Calculated properties

Task: estimate the DFT-r2SCAN result for monoclinic AuO₇Y₄ in C2/m, #12.
Answer: density 6.70 g/cm³

Task: estimate the DFT-r2SCAN result for tetragonal B₂FeNb₂ in P4/mbm, #127.
Answer: density of states within about 0.4 eV of the Fermi level 0.353 states/eV per atom, spin polarisation near the Fermi level 6.54 % and largest spin moment on one atom 2.333 μB

Task: estimate the DFT-r2SCAN result for tetragonal CuY₄Zn₃ in P4/mmm, #123.
Answer: states at the Fermi level 0.81 per eV per atom

Task: estimate the DFT-r2SCAN result for rhombohedral B₃C₃Mn₂₃ in R3m, #160.
Answer: magnetisation 0.15 T and spin polarisation at Fermi level -11 %

Q: What does r2SCAN+SOC give for rhombohedral Bi₂CdK₄ in R3̄m, #166?
A: The calculated band gap is 0.35 eV.

Q: What does DFT-r2SCAN give for trigonal CrO₆OsPb in P312, #149?
A: The net magnetic moment is 0.00 μB per atom.

Task: estimate the r2SCAN+rVV10 result for orthorhombic FrZnCmS₃ in Cmcm, #63.
Answer: hole mass (along a) 0.97 m_e, hole mass (along b) 5.9 m_e and hole mass (along c) 7.3 m_e

Task: estimate the HSE06 with spin–orbit coupling result for electron transport in monoclinic silver(I) sulfite in P2₁/c, #14.
Answer: Seebeck coefficient at 600 K (doping 1e+18 per cm³) -729 μV/K, Seebeck coefficient at 600 K (doping 1e+19 per cm³) -530 μV/K, Seebeck coefficient at 600 K (doping 1e+20 per cm³) -332 μV/K and Seebeck coefficient at 600 K (doping 1e+21 per cm³) -137 μV/K

Task: estimate the DFT-r2SCAN result for Ag3Mg4Mo6O24 in P-1.
Answer: mean Bader charge (Ag) 0.88 e, mean Bader charge (Mg) 1.78 e, mean Bader charge (Mo) 2.74 e and mean Bader charge (O) -1.09 e

Q: What does DFT-r2SCAN give for monoclinic Ag₂Pd₃Pt in P2₁/m, #11?
A: The mean Bader basin volume (Pd) is 15.5 Å³, the mean Bader basin volume (Pt) is 17.5 Å³ and the mean Bader basin volume (Ag) is 14.9 Å³.

Task: estimate the DFT-PBEsol result for rhombohedral Ca₂IrPt₃ in R3̄m, #166.
Answer: formation energy -0.79 eV per atom

Task: estimate the r2SCAN+rVV10 result for cubic LaPt₂(111) covered by body-centered tetragonal In(101).
Answer: shortest distance across 2.79 Å and contact potential 0.0338 eV

Q: What does DFT-r2SCAN give for In3Sn in I4/mmm?
A: The absorption of a small sphere in water (400 to 700 nm) is 4.2 μm²/μm³ and the absorption of a small sphere in water (700 to 1350 nm) is 1.3 μm²/μm³.

Q: What does DFT-r2SCAN give for triclinic bismuth magnesium titanate in P1, #1?
A: The mean Bader basin volume (Bi) is 19.6 Å³, the mean Bader basin volume (Mg) is 4.8 Å³, the mean Bader basin volume (Ti) is 7.4 Å³ and the mean Bader basin volume (O) is 14.2 Å³.

Task: estimate the DFT-r2SCAN result for DyMo6S8 in R-3.
Answer: states at the Fermi level per eV per atom of its element (Dy 5d) 0.13, states at the Fermi level per eV per atom of its element (Mo 4d) 0.64 and states at the Fermi level per eV per atom of its element (S 3p) 0.17

Task: estimate the DFT-HSE06 result for an aluminum vacancy defect in theta-aluminum(III) oxide (Wyckoff site 4i, x = 0.09, y = 0, z = 0.3).
Answer: transition level above valence band (-2/-3) 1.97 eV and transition level below conduction band (-2/-3) 4.61 eV